Formula	Symmetry	System	Theory	Site-averaged isotropic magnetic shielding of ¹⁷O [ppm]	Spread in oxygen-17 nuclear shielding constants among sites [ppm]
normal spinel magnesium orthostannate	No. 227	element: O	r²SCAN-L	184	0